Calculated properties

| compound | space group | case | theory | remark | result |
|---|---|---|---|---|---|
| a-Al2O3 with a LuPb overlayer | - | - | r2SCAN | a learned potential made the glass | Φm of the separated electrode 3.31 eV; work per unit area to separate the interface without relaxation 1.90 J/m2 |
| Ca3N2 | C2/m, monoclinic | - | r2SCAN | - | bulk modulus B0 60 GPa |
| NaCuPO4 | P212121 | - | r2SCAN | - | P–O nearest-neighbor distance 1.53 Å; Cu–O nearest-neighbor distance 1.91 Å; Na–O nearest-neighbor distance 2.42 Å |
| Na2MnF6 | P-31m, trigonal | - | MGGAC | - | largest single-site spin moment (m_max) 2.779 μ_B |
| Sr2PdIn7 | P-4m2 | - | r2SCAN | - | color coordinate L* 82; redness (a*) 0.00; b* -1; CIELAB chroma C* 1 |
| V3In | Pm-3n | - | PBEsol | - | density of states N(E) averaged over approximately EF ± 0.2 eV 1.941 states/eV per atom |
| LaIr3B2 | P6/mmm, hexagonal | - | PBEsol + SOC | - | superconducting Tc for a Coulomb pseudopotential of 0.10 3.8 K; superconducting Tc for a Coulomb pseudopotential of 0.16 2.0 K |
| CaCuMg14O16 | Pmmm | - | r²SCAN+U | - | absolute value of the nuclear quadrupole coupling constant of copper 102 MHz; highest nuclear quadrupole resonance frequency of copper 54.7 MHz |
| Cs2PoF6 | P-3m1, trigonal | - | r2SCAN | - | cell volume per atom 20.7 Å³ per atom |
| CuScS2 | C2/m, monoclinic | - | r2SCAN | - | n-type DOS effective mass 2.7 m0; effective conduction band density of states (300 K) 1.1e+20 per cm³; energy separation to the next conduction band 0.15 eV; hole effective mass mp* 0.53 m0; hole DOS mass mdh 0.64 m0; effective density of states in the valence band at 300 K 1.3e+19 per cm³ |
| zinc-blende GeSi | - | N_i defect | r²SCAN with HSE06 band edges | - | unpaired electron count at charge +1 0.00; unpaired electron count at charge 0 1; unpaired electron count at charge -1 0.00 |
| ZnBe3Se4 | P-43m, cubic | - | r²SCAN + SOC | - | energy separation between the VBM and the split-off band 0.40 eV; spin splitting ΔEVB 0.00 meV; ΔSO (conduction band) 0.006 eV; conduction-band spin splitting Δc 0.00 meV |
| half-Heusler MnPtSn | - | - | r2SCAN | - | elastic Debye temperature θD 214.3 K |
| Mg3AlSb3 | Pnma, orthorhombic | - | r2SCAN | - | Al–Sb nearest-neighbor distance 2.67 Å; Mg–Sb nearest-neighbor distance 2.83 Å |
| Sr6As2PCl3 | C2/m, monoclinic | - | r²SCAN+rVV10 | - | n-type DOS effective mass 1.1 m0; effective conduction band density of states (300 K) 2.9e+19 per cm³; energy separation to the next conduction band 0.49 eV; hole effective mass mp* 3.0 m0; hole DOS mass mdh 4.5 m0; effective density of states in the valence band at 300 K 2.4e+20 per cm³ |
| V11RuSi4 | I-42m, tetragonal | spin-orbit: if heavy | isotropic Eliashberg theory in r²SCAN | - | isotropic Eliashberg Tc 14.3 K |
| Sc4SbTe4 | C2/m, monoclinic | - | r2SCAN | - | bulk modulus B0 48 GPa |
| Sr2Cu3Al6 | P-62m, hexagonal | - | r2SCAN | - | color coordinate L* 80; redness (a*) 1; b* 2; CIELAB chroma C* 2 |
| TiPd3Zn | C2/m | - | r2SCAN | - | 3d orbital population per Ti atom (occupied states) 2.8; occupied Ti 3d band center relative to the Fermi level -2.37 eV; 4d orbital population per Pd atom (occupied states) 9.3; occupied Pd 4d band center relative to the Fermi level -3.44 eV; 3d orbital population per Zn atom (occupied states) 10; occupied Zn 3d band center relative to the Fermi level -7.47 eV |
| ScSe2 | C2/m, monoclinic | - | HSE06 + SOC | - | intrinsic electrical conductivity divided by the relaxation time at 900 K 0.00011 ×10¹⁸ per Ω m s |
| Sr2Pt6GeP | Pmmn, orthorhombic | - | r2SCAN | - | color coordinate L* 76; redness (a*) -3; b* -1; CIELAB chroma C* 3 |
| Sr2AgIn5 | Cmcm, orthorhombic | - | r2SCAN | - | imaginary part of the interband dielectric function at 3 eV 14; imaginary part of the interband dielectric function at 5 eV 3.0 |
| YIrBi | P-62m, hexagonal | - | r2SCAN | - | formation enthalpy -0.70 eV atom⁻¹ |
| PbS | I4/mmm, tetragonal | - | r²SCAN+rVV10 and r²SCAN | - | Fröhlich α (electrons) 1.36; binding energy of the electron polaron 37 meV; electron effective mass including polaronic renormalisation 0.46 m0; valence-band Fröhlich constant 1.17; hole polaron stabilization energy 29 meV; hole polaron effective mass 0.31 m0 |